Crystal & Space group & Theory & Result \\
\hline
hcp Mg & P63/mmc & LAK & unit cell volume (2 atoms) 44.59 Å³ \\
tetragonal Ta₃Al & P4/mmm, no. 123 & N12 & unit cell volume (4 atoms) 67.97 Å³ \\
orthorhombic Bi₆Cu₃S₁₀I & Pnma, no. 62 & HSEsol & unit cell volume 1858 Å³; number of atoms in the cell 80 \\
PbGe12Si3 & P3m1 & SCAN & unit cell volume (Z = 1) 371.9 Å³ \\
monoclinic VNbO₄ & P2/c, no. 13 & DFT-HSE06 & unit cell volume (Z = 2) 129.8 Å³ \\
rhombohedral ZrTiN₂ & R3̄m, no. 166 & revPBE & unit cell volume (hexagonal axes) 132.8 Å³; number of formula units Z 3; volume per atom 11.06 Å³ \\
hexagonal TaVNb₄N₆ & P6̄2m, no. 189 & DFT-r2SCAN & unit cell volume 126.0 Å³; number of formula units Z 1; volume per atom 10.50 Å³ \\
tetragonal VNi₅Cu₂ & I4/mmm, no. 139 & DFT-PBEsol & unit cell volume (Z = 2) 172.7 Å³; volume per atom 10.79 Å³ \\
orthorhombic Sc₃SnSe₂ & Immm, no. 71 & DFT-r2SCAN & unit cell volume (12 atoms) 265.9 Å³ \\
tetragonal Ni₃Cu₅ & P4mm, no. 99 & EAM (force field) & unit cell volume (Z = 1) 91.88 Å³ \\
trigonal Pt₂ZnPb₂ & P3̄m1, no. 164 & PET-OMat-S (machine-learned potential) & unit cell volume (5 atoms) 114.4 Å³ \\
tetragonal Fe₃Ni & I4/mmm, no. 139 & DFT-r2SCAN & unit cell volume 93.44 Å³; number of formula units Z 2 \\
cubic Rh₃Au & Pm3̄m, no. 221 & DFT (LDA) & unit cell volume 56.86 Å³; number of formula units Z 1 \\
hexagonal Ba₂NiCuAs₂ & P6̄m2, no. 187 & DFT-PBEsol & unit cell volume 141.6 Å³; number of formula units Z 1; volume per atom 23.60 Å³ \\
monoclinic NaGaTe₂ & C2/m, no. 12 & WC & unit cell volume (Z = 2) 218.6 Å³ \\
Cr2Fe2Ni & Fmm2 & DFT-PBE & unit cell volume (Z = 4) 227.2 Å³ \\
monoclinic La₄PdPSe₂ & P2/m, no. 10 & DFT-r2SCAN & unit cell volume 226.9 Å³; number of atoms in the cell 8 \\
hexagonal Ti₆CoGa₂ & P6̄2m, no. 189 & r2SCAN+rVV10 & unit cell volume (9 atoms) 141.0 Å³ \\
trigonal NaGe₁₀MoTe₈Se₄ & P3m1, no. 156 & HSEsol & unit cell volume 598.8 Å³; number of atoms in the cell 24; volume per atom 24.95 Å³ \\
trigonal InGaSSe & P3m1, no. 156 & PBE+D4 & unit cell volume (8 atoms) 200.9 Å³ \\
orthorhombic W₂Ru₄IrPt & Amm2, no. 38 & DFT (LDA) & unit cell volume 221.6 Å³; number of atoms in the cell 16 \\
SnGe4SSe4 & R3m & rev-vdW-DF2 & unit cell volume (hexagonal axes) 703.2 Å³; number of formula units Z 3 \\
ScSi2NbO8 & I-4m2 & DFT-PBE & unit cell volume (Z = 2) 255.6 Å³ \\
rhombohedral zinc metastannate & R3c, no. 161 & rigid-ion Morse (force field) & unit cell volume (hexagonal axes) 330.9 Å³; number of formula units Z 6; volume per atom 11.03 Å³ \\